Simulation summary

FePTe (P21/c) / HSE06 hybrid DFT / conventional cell volume 195.0 Å³ / number of formula units Z 4
CuTiO2(TeO3) (P21/c) / r2SCAN+rVV10 / unit cell volume 401.9 Å³ / number of formula units Z 4
Ti₂TaAl₉ (C2/m, No. 12) / DFT (PBEsol) / unit-cell volume (24 atoms) 373.7 Å³
Hf₈Al₄CN₃ (P3̄m1, No. 164) / r2SCAN meta-GGA / conventional cell volume (Z = 1) 252.3 Å³
MgPbAl₄O₈ (F4̄3m, No. 216) / r2SCAN meta-GGA / conventional cell volume 598.3 Å³ / number of atoms in the cell 56
HfZrGe (P4/nmm, No. 129) / DFT (PBEsol) / conventional cell volume 116.1 Å³ / number of atoms in the cell 6 / volume per atom 19.35 Å³
In₂Ga₂As₂PSb (Cmm2, No. 35) / PET-OMat-S (machine-learned potential) / conventional cell volume 438.7 Å³ / number of formula units Z 2
In₅AlN₆ (P2/m, No. 10) / DFT (PBEsol) / conventional cell volume (Z = 1) 142.7 Å³
TeSe (Cmcm, No. 63) / PET-MAD-S 1.6 (machine-learned potential) / unit-cell volume 218.1 Å³ / number of atoms in the cell 8
Pt₂CuAl₅ (Pm, No. 6) / DFT (PBEsol) / cell volume 117.0 Å³ / number of atoms in the cell 8 / volume per atom 14.62 Å³
SnV₆O₁₂ (R3̄, No. 148) / r2SCAN meta-GGA / cell volume V (hexagonal axes, Z = 3) 569.4 Å³ / volume per atom 9.990 Å³
MgZn₃O₄ (P3m1, No. 156) / DFT (PBE) / volume of the conventional unit cell 98.77 Å³ / number of formula units Z 1
MnCo (P-6m2) / MEAM (force field) / unit-cell volume (2 atoms) 22.97 Å³
La₃ScS₆ (P3m1, No. 156) / SCAN0 / cell volume V (10 atoms) 249.5 Å³
3R-CaGe₂ (R3̄m, No. 166) / r2SCAN meta-GGA / unit cell volume (hexagonal axes) 215.3 Å³ / number of atoms in the cell 9 / volume per atom 23.92 Å³
Hf3N4 (I-43d) / DFT (PBE) / volume of the unit cell (28 atoms) 430.2 Å³ / volume per atom 15.36 Å³